Task: estimate the PET-MAD-S 1.6 (machine-learned potential) result for monoclinic La4N2S3 (No. 15) (uniaxial strain ε = -1.5% along [010]).
Answer: energy relative to the unstrained cell 1.733 meV/atom and uniaxial stress, positive in tension -1.565 GPa

Q: What does r²SCAN with HSE06 band edges give for a Ge-on-Be antisite defect (Ge_Be) in tetragonal BeCdGe2P4 (No. 82) (growth conditions giving the lowest defect formation energy) (remark: further charges may be stable)?
A: The formation energy with Fermi level in mid gap is 0.83 eV.

Q: What does r²SCAN+rVV10 with HSE06 band edges give for SrTiN2(001) [P4/nmm] with an AlInAs2(001) [P-4m2] [zincblende (100)] overlayer?
A: The valence offset (film less substrate) is -0.65 eV and the conduction offset (film less substrate) is -1.17 eV.

Task: estimate the mBEEF result for rhombohedral In4SrAs2 (No. 166) (lattice fixed to that of Li4SrAs2).
Answer: density of states within about 0.2 eV of the Fermi level 0.582 states/eV per atom

Q: What does r²SCAN+U give for 3R-AgCrO2?
A: The rms displacement along one axis at 298 K (Ag) is 0.088 Å, the rms displacement along one axis at 298 K (Cr) is 0.061 Å and the rms displacement along one axis at 298 K (O) is 0.071 Å.

Q: What does HSE06 give for the (100) surface of BaTe2F10 (C2/c) (ending in F over F and Te, from the bulk band edges)?
A: The surface ionization energy is 8.31 eV.

Task: estimate the GGA-PBEsol result for tetragonal Fe5CoNi2 (No. 139) ((001) biaxial strain, ε = +2%) (remark: doubtful).
Answer: energy relative to the unstrained cell 7.042 meV/atom

Task: estimate the r²SCAN result for NaCuIrBr6 (P-31c).
Answer: Curie temperature 48 K, mean field temperature 60 K, Curie Weiss temperature 60 K and magnon bandwidth 41 meV

Task: estimate the r²SCAN result for KLaTiO4 (P4/nmm) (at 300 K).
Answer: lattice thermal conductivity (a) 5.0 W/(m K), lattice thermal conductivity (b) 5.0 W/(m K) and lattice thermal conductivity (c) 1.7 W/(m K)

Task: estimate the SCAN result for ScNi4Zn (F-43m).
Answer: volume 12.3 Å³ per atom

Task: estimate the AMSET without the carriers' screening of phonons (r²SCAN's bands fitted to HSE06's, with spin-orbit coupling) result for Cu2HgSiS4 (I-42m) (temperature: 600, bands: hse06, carriers: holes, doping: 19).
Answer: mobility of holes at 600 K by AMSET 8 cm²/(V s), mobility of holes at 600 K by AMSET along the second-best axis 8 cm²/(V s), share of polar phonons in the pure crystal's scattering of holes at 600 K 95 %, rate at which polar phonons scatter holes in the pure crystal at 600 K 203.4 per ps, mobility with 10¹⁹ holes per cm³ at 600 K by AMSET 7 cm²/(V s) and conductivity with 10¹⁹ holes per cm³ at 600 K by AMSET 11 S/cm

Q: What does HSE06 give for monoclinic Na6H5Cl (No. 12)?
A: The calculated least direct gap is 5.22 eV and the calculated band gap with spin-orbit coupling is 5.14 eV.

Task: estimate the r²SCAN+U+rVV10 result for triclinic PbCrSn2Cl8 (No. 2).
Answer: volume 28.0 Å³ per atom

Q: What does r²SCAN give for tetragonal ScPd6As (No. 123)?
A: The mean Bader charge (Sc) is 1.67 e, the mean Bader charge (Pd) is -0.31 e and the mean Bader charge (As) is 0.16 e.

Task: estimate the r²SCAN result for tetragonal Mg4Pd5Cu (No. 123) (remark: elastically unstable).
Answer: density 7.61 g/cm³

Task: estimate the r²SCAN result for Sc2PtCu2AuAl2 (P-4m2).
Answer: reflectance (450 nm) 34 %, reflectance (550 nm) 48 %, reflectance (633 nm) 62 % and reflectance (650 nm) 64 %